First-principles data

[r²SCAN+U] KAc2UO6 (Pnnm): field gradient Vzz (K) = -6.61 ×10²¹ V/m², field gradient's asymmetry (K) = 0.25, quadrupole coupling size (K) = 9.64 MHz, highest NQR line (K) = 4.87 MHz, field gradient Vzz (Ac) = 27.6 ×10²¹ V/m², field gradient's asymmetry (Ac) = 0.88
[r²SCAN with HSE06 band edges] BaWTeO₅F₂ (P2₁/c, #14), chlorine at the oxygen position (ClO), Wyckoff 4e, x = 0.27, y = 0.74, z = 0.77: transition level above valence band (+1/0) = 2.98 eV, transition level below conduction band (+1/0) = 1.56 eV, transition level above valence band (0/-1) = 4.43 eV, transition level below conduction band (0/-1) = 0.10 eV
[DFT (r2SCAN)] ordered ZnSe₀.₈S₀.₂ (I-4, #82), (3 1 2) slab: surface energy = 0.45 J/m²
[DFT (r2SCAN)] Gd₅O₄(SeO₃)₂Br₃ (C2/m, #12): energy above hull = 0.0 meV/atom, cohesive energy = 5.57 eV/atom, density = 6.44 g/cm³
[PBEsol+SOC] LaSbTe (P4/nmm, #129): root mean square Fermi speed = 0.88 ×10⁶ m/s, coupling weighted logarithmic mean phonon energy = 10 meV, coupling weighted root mean square phonon energy = 12 meV, lambda times mean square phonon energy = 51 meV², phonon energy below which half of lambda lies = 11 meV, highest phonon energy = 18 meV
[DFT (r2SCAN)] La₈Ge₅Te (I-4, #82), (2 1 1) slab: surface energy = 0.89 J/m²
[DFT (r2SCAN)] Zn4InSn (F-43m): mean Bader basin volume (Zn) = 16.0 Å³, mean Bader basin volume (In) = 22.1 Å³, mean Bader basin volume (Sn) = 24.4 Å³
[DFT (r2SCAN)] MgAg5Au6 (Cmmm): electrons per atom (filled shells, Ag 4d) = 9.9, band centre from the Fermi level (filled shells, Ag 4d) = -4.73 eV, electrons per atom (filled shells, Au 5d) = 9.8, band centre from the Fermi level (filled shells, Au 5d) = -4.50 eV
[r²SCAN shifted to the HSE06 gap] Li2PbMgO4 (I-4m2): refractive index at long wavelengths = 2.04, electronic permittivity = 4.16, refractive index at 589 nm = 2.13, birefringence at long wavelengths = 0.078, birefringence at 589 nm = 0.089, onset of direct absorption at 1 per μm = 3.13 eV
[r²SCAN+U+rVV10 shifted to the HSE06 gap] MnInIBr₂ (P2₁/m, #11): calculated onset above band gap = 0.67 eV, onset of direct absorption at 10 per μm = 2.98 eV, direct absorption at 589 nm = 0.00 per μm, efficiency of an ideal solar cell 0.5 μm thick by direct absorption = 4.5 %
[DFT (r2SCAN)] BaCuSi (Immm, #71): density = 4.75 g/cm³, cohesive energy = 3.84 eV/atom, states at Fermi level = 0.301 per eV per atom
[DFT (r2SCAN)] YPd₁₂In₃ (P4/mmm, #123): volume = 16.3 Å³ per atom